orthorhombic C8H12FeN2O4S in Pmc21, no. 26; r2SCAN+rVV10; electron density-of-states effective mass: 16 m0; effective density of states in the conduction band at 300 K: 1.6e+21 cm⁻³; energy of the next same-spin conduction band above the lowest conduction band: 0.00 eV; mh* (DOS): 26 m0; valence-band effective DOS at 300 K: 3.4e+21 cm⁻³; energy separation to the next valence band of the same spin: 0.00 eV
SrCaPdO3 in Imm2; r2SCAN; electron density-of-states effective mass: 1.5 m0; effective density of states in the conduction band at 300 K: 4.6e+19 cm⁻³; CB1–CB2 separation: 2.87 eV; effective mass of a hole (m*h): 1.7 m0; mh* (DOS): 5.3 m0; valence-band effective DOS at 300 K: 3.1e+20 cm⁻³
tetragonal NiFePa2O8 in I-4, no. 82; r2SCAN+U; electron density-of-states effective mass: 18 m0; effective density of states in the conduction band at 300 K: 1.9e+21 cm⁻³; energy of the next same-spin conduction band above the lowest conduction band: 0.00 eV; separation between Ec↑ and Ec↓: 1.17 eV; effective mass of a hole (m*h): 1.2 m0; mh* (DOS): 0.70 m0
tetragonal Sr2CrNpO6 in I4/m, no. 87; r2SCAN+U; electron density-of-states effective mass: 13 m0; effective density of states in the conduction band at 300 K: 1.2e+21 cm⁻³; energy of the next same-spin conduction band above the lowest conduction band: 0.01 eV; effective mass of a hole (m*h): 24 m0; mh* (DOS): 13 m0; valence-band effective DOS at 300 K: 1.2e+21 cm⁻³
tetragonal CoTiNbO6 in P42nm, no. 102; r2SCAN+U; electron density-of-states effective mass: 1.0 m0; effective density of states in the conduction band at 300 K: 2.5e+19 cm⁻³; CB1–CB2 separation: 0.44 eV; effective mass of a hole (m*h): 1.9 m0; mh* (DOS): 1.9 m0; valence-band effective DOS at 300 K: 6.8e+19 cm⁻³
Ba2NbWO6 in Fm-3m; r2SCAN+U; electron density-of-states effective mass: 1.6 m0; effective density of states in the conduction band at 300 K: 5.1e+19 cm⁻³; energy of the next same-spin conduction band above the lowest conduction band: 0.71 eV; effective mass of a hole (m*h): 1.4 m0; mh* (DOS): 3.0 m0; valence-band effective DOS at 300 K: 1.3e+20 cm⁻³
monoclinic Sr3IrO6 in P21/c, no. 14; r2SCAN; electron density-of-states effective mass: 2.0 m0; effective density of states in the conduction band at 300 K: 6.9e+19 cm⁻³; energy of the next same-spin conduction band above the lowest conduction band: 0.22 eV; effective mass of a hole (m*h): 4.5 m0; mh* (DOS): 5.3 m0; valence-band effective DOS at 300 K: 3.1e+20 cm⁻³
rhombohedral K2HgUI6 in R3, no. 146; r2SCAN+U; electron density-of-states effective mass: 10 m0; effective density of states in the conduction band at 300 K: 8.5e+20 cm⁻³; energy of the next same-spin conduction band above the lowest conduction band: 0.00 eV; separation between Ec↑ and Ec↓: 1.13 eV; effective mass of a hole (m*h): 1.4 m0; mh* (DOS): 0.86 m0
Ga2AsS4 in P4/nnc; r2SCAN; electron density-of-states effective mass: 9.3 m0; effective density of states in the conduction band at 300 K: 7.1e+20 cm⁻³; CB1–CB2 separation: 0.00 eV; effective mass of a hole (m*h): 2.5 m0; mh* (DOS): 4.1 m0; valence-band effective DOS at 300 K: 2.1e+20 cm⁻³
Sr2AmSbO6 in P21/c; r2SCAN; electron density-of-states effective mass: 8.2 m0; effective density of states in the conduction band at 300 K: 5.8e+20 cm⁻³; energy of the next same-spin conduction band above the lowest conduction band: 0.00 eV; separation between Ec↑ and Ec↓: 1.40 eV; effective mass of a hole (m*h): 4.4 m0; mh* (DOS): 2.6 m0
C6H10F6N2Si in P2/c; r2SCAN+rVV10; electron density-of-states effective mass: 5.5 m0; effective density of states in the conduction band at 300 K: 3.2e+20 cm⁻³; CB1–CB2 separation: 0.10 eV; effective mass of a hole (m*h): 7.7 m0; mh* (DOS): 10 m0; valence-band effective DOS at 300 K: 8e+20 cm⁻³
orthorhombic Li2ScReN4 in I212121, no. 24; r2SCAN; electron density-of-states effective mass: 2.0 m0; effective density of states in the conduction band at 300 K: 7.2e+19 cm⁻³; CB1–CB2 separation: 0.08 eV; effective mass of a hole (m*h): 1.8 m0; mh* (DOS): 1.7 m0; valence-band effective DOS at 300 K: 5.5e+19 cm⁻³
monoclinic NaY2OsO6 in P21/c, no. 14; r2SCAN; electron density-of-states effective mass: 6.9 m0; effective density of states in the conduction band at 300 K: 4.5e+20 cm⁻³; energy of the next same-spin conduction band above the lowest conduction band: 0.08 eV; effective mass of a hole (m*h): 5.2 m0; mh* (DOS): 5.8 m0; valence-band effective DOS at 300 K: 3.5e+20 cm⁻³
C14H12F12I2N2 in P-1; r2SCAN+rVV10; electron density-of-states effective mass: 11 m0; effective density of states in the conduction band at 300 K: 9.4e+20 cm⁻³; CB1–CB2 separation: 0.33 eV; effective mass of a hole (m*h): 9.8 m0; mh* (DOS): 13 m0; valence-band effective DOS at 300 K: 1.2e+21 cm⁻³
monoclinic C11H17NO6 in P21, no. 4; r2SCAN+rVV10; electron density-of-states effective mass: 19 m0; effective density of states in the conduction band at 300 K: 2.1e+21 cm⁻³; CB1–CB2 separation: 0.00 eV; effective mass of a hole (m*h): 40 m0; mh* (DOS): 16 m0; valence-band effective DOS at 300 K: 1.6e+21 cm⁻³
trigonal Gd2SiAt2 in P-3m1, no. 164; r2SCAN+rVV10; electron density-of-states effective mass: 1.3 m0; effective density of states in the conduction band at 300 K: 3.6e+19 cm⁻³; energy of the next same-spin conduction band above the lowest conduction band: 0.00 eV; effective mass of a hole (m*h): 1.0 m0; mh* (DOS): 1.6 m0; valence-band effective DOS at 300 K: 4.9e+19 cm⁻³
orthorhombic C4H4BaO6 in P212121, no. 19; r2SCAN+rVV10; electron density-of-states effective mass: 7.8 m0; effective density of states in the conduction band at 300 K: 5.5e+20 cm⁻³; CB1–CB2 separation: 0.00 eV; effective mass of a hole (m*h): 9.5 m0; mh* (DOS): 12 m0; valence-band effective DOS at 300 K: 1.1e+21 cm⁻³
monoclinic BaSnS2 in P21/c, no. 14; r2SCAN+rVV10; electron density-of-states effective mass: 1.1 m0; effective density of states in the conduction band at 300 K: 2.7e+19 cm⁻³; CB1–CB2 separation: 0.21 eV; effective mass of a hole (m*h): 0.59 m0; mh* (DOS): 0.87 m0; valence-band effective DOS at 300 K: 2e+19 cm⁻³
rhombohedral Rb2K2ZnAs2 in R-3m, no. 166; r2SCAN+rVV10; electron density-of-states effective mass: 0.26 m0; effective density of states in the conduction band at 300 K: 3.4e+18 cm⁻³; CB1–CB2 separation: 1.77 eV; effective mass of a hole (m*h): 3.0 m0; mh* (DOS): 6.4 m0; valence-band effective DOS at 300 K: 4e+20 cm⁻³
monoclinic Rb2Ag2SiS4 in C2/c, no. 15; r2SCAN+rVV10; electron density-of-states effective mass: 0.37 m0; effective density of states in the conduction band at 300 K: 5.7e+18 cm⁻³; CB1–CB2 separation: 0.55 eV; effective mass of a hole (m*h): 4.0 m0; mh* (DOS): 5.1 m0; valence-band effective DOS at 300 K: 2.9e+20 cm⁻³
monoclinic MgVP2O7 in P21/c, no. 14; r2SCAN+U; electron density-of-states effective mass: 0.51 m0; effective density of states in the conduction band at 300 K: 9.2e+18 cm⁻³; energy of the next same-spin conduction band above the lowest conduction band: 0.48 eV; mh* (DOS): 31 m0; valence-band effective DOS at 300 K: 4.4e+21 cm⁻³; energy separation to the next valence band of the same spin: 0.00 eV
monoclinic BaTh(PO4)2 in C2/c, no. 15; r2SCAN; electron density-of-states effective mass: 28 m0; effective density of states in the conduction band at 300 K: 3.7e+21 cm⁻³; CB1–CB2 separation: 0.00 eV; effective mass of a hole (m*h): 6.3 m0; mh* (DOS): 6.9 m0; valence-band effective DOS at 300 K: 4.6e+20 cm⁻³
monoclinic ZrF4 in C2/c, no. 15; r2SCAN; electron density-of-states effective mass: 1.4 m0; effective density of states in the conduction band at 300 K: 4.1e+19 cm⁻³; CB1–CB2 separation: 0.81 eV; effective mass of a hole (m*h): 6.4 m0; mh* (DOS): 8.6 m0; valence-band effective DOS at 300 K: 6.3e+20 cm⁻³
hexagonal KVBr3 in P63/mmc, no. 194; r2SCAN+U+rVV10; electron density-of-states effective mass: 9.7 m0; effective density of states in the conduction band at 300 K: 7.6e+20 cm⁻³; energy of the next same-spin conduction band above the lowest conduction band: 0.00 eV; effective mass of a hole (m*h): 5.9 m0; mh* (DOS): 11 m0; valence-band effective DOS at 300 K: 8.8e+20 cm⁻³